DFT results

Within r²SCAN, monoclinic NpCrCaO₆ (space group #15) is found to have a spontaneous magnetization of 0.29 T.